Calculated properties

Task: estimate the r²SCAN result for Be3MgGe4S8Cl8 (Cc).
Answer: formation energy -1.1 eV per atom